Sr2TiF7 [P21/c] | DFT-HSE06 | sizes of the largest moments within atomic spheres (Ti) 0.73 μB
cubic barium iron tantalate [Fm3̄m] | DFT-HSE06 | sizes of the largest moments within atomic spheres (Fe) 4.09 μB
monoclinic Mn₂ZrF₈ [C2/m] | DFT-HSE06 | sizes of the largest moments within atomic spheres (Mn) 4.26 μB
monoclinic Ba₂VO(PO₄)₂ [C2/c] | DFT-HSE06 | sizes of the largest moments within atomic spheres (V) 0.71 μB
monoclinic BaNb₃Te₃ [P2₁/m] | DFT-HSE06 | sizes of the largest moments within atomic spheres (Nb) 0.39 μB
monoclinic Ba₆RhI₃Br₂ [C2/m] | DFT-HSE06 | sizes of the largest moments within atomic spheres (Rh) 0.30 μB | sizes of the largest moments within atomic spheres (Ba) 0.14 μB
La7RuBr12 [R-3] | DFT-HSE06 | sizes of the largest moments within atomic spheres (Ru) 0.29 μB | sizes of the largest moments within atomic spheres (La) 0.11 μB
orthorhombic Rb₃U₂O₇ [Cmcm] | DFT-HSE06 | sizes of the largest moments within atomic spheres (U) 0.82 μB
tetragonal calcium manganite [I4/mcm] | DFT-HSE06 | sizes of the largest moments within atomic spheres (Mn) 2.55 μB [measured: CaMnO3 (orthorhombic perovskite, Pnma): ordered moment = 2.75 μB (for Mn)]
4H-BaMnO₂ | DFT-HSE06 | sizes of the largest moments within atomic spheres (Mn) 3.78 μB
rhombohedral TiSb₃(PO₄)₆ [R3] | DFT-HSE06 | sizes of the largest moments within atomic spheres (Sb) 0.20 μB
tetragonal Rb₂TlV₂F₇ [I4/mmm] | DFT-HSE06 | sizes of the largest moments within atomic spheres (V) 2.27 μB
trigonal Rb₃Ce(AsO₄)₂ [P3̄m1] | DFT-HSE06 | sizes of the largest moments within atomic spheres (Ce) 0.94 μB
monoclinic CeTb₃N₄ [P2/c] | DFT-HSE06 (remark: 4f moments left out) | sizes of the largest moments within atomic spheres (Ce) 0.80 μB
monoclinic Mg₂Rh₃O₈ [C2/m] | DFT-HSE06 | sizes of the largest moments within atomic spheres (Rh) 0.53 μB | sizes of the largest moments within atomic spheres (O) 0.40 μB
KCoMoCl6 [C2] | DFT-HSE06 | sizes of the largest moments within atomic spheres (Co) 2.68 μB | sizes of the largest moments within atomic spheres (Mo) 2.12 μB
monoclinic sodium titanium pyrophosphate [P2₁/c] | DFT-HSE06 | sizes of the largest moments within atomic spheres (Ti) 0.72 μB
cubic Fr₂NaCeI₆ [Fm3̄m] | DFT-HSE06 | sizes of the largest moments within atomic spheres (Ce) 1.00 μB
orthorhombic Cr₅O₁₂ [Pbcn] | DFT-HSE06 | sizes of the largest moments within atomic spheres (Cr) 2.38 μB
thiospinel CuTi₂S₄ | DFT-HSE06 | sizes of the largest moments within atomic spheres (Ti) 0.47 μB
tetragonal RbK₂CoO₄ [I4̄2m] | DFT-HSE06 | sizes of the largest moments within atomic spheres (Co) 2.42 μB | sizes of the largest moments within atomic spheres (O) 0.29 μB
tetragonal RbTiF₄ [P4/mbm] | DFT-HSE06 | sizes of the largest moments within atomic spheres (Ti) 0.70 μB
monoclinic iron(II) ultraphosphate [P2₁/c] | DFT-HSE06 | sizes of the largest moments within atomic spheres (Fe) 3.50 μB
NaTiVCl6 [C2/c] | DFT-HSE06 | sizes of the largest moments within atomic spheres (V) 2.49 μB | sizes of the largest moments within atomic spheres (Ti) 0.85 μB